- ScBN2 (space group P4/mmm): SCAN cell volume 37.20 Å³, number of formula units Z 1